First-principles data

Sc2MgS4 (Pnma, no. 62)
functional: r²SCAN+SOC
valence-band spin splitting Δ_v: 0.00 meV
k-linear spin-splitting coefficient of the valence band: 0.00 eV Å
conduction-band spin splitting Δ_c: 0.00 meV
conduction-band spin-splitting coefficient α: 0.00 eV Å

Bi2Ni4Zr2HfSb2 (I-42m, no. 121)
functional: r²SCAN+SOC
valence-band spin splitting Δ_v: 44 meV
k-linear spin-splitting coefficient of the valence band: 0.59 eV Å
conduction-band spin splitting Δ_c: 0.00 meV
conduction-band spin-splitting coefficient α: 0.10 eV Å

Cs2KSn2Cl7 (I4/mmm)
functional: r²SCAN+SOC
valence-band spin splitting Δ_v: 0.00 meV
k-linear spin-splitting coefficient of the valence band: 0.00 eV Å
conduction-band spin splitting Δ_c: 0.00 meV
conduction-band spin-splitting coefficient α: 0.00 eV Å

BeLi2F4 (R-3, no. 148)
functional: r²SCAN+SOC
valence-band spin splitting Δ_v: 0.00 meV
k-linear spin-splitting coefficient of the valence band: 0.00 eV Å
conduction-band spin splitting Δ_c: 0.00 meV
conduction-band spin-splitting coefficient α: 0.00 eV Å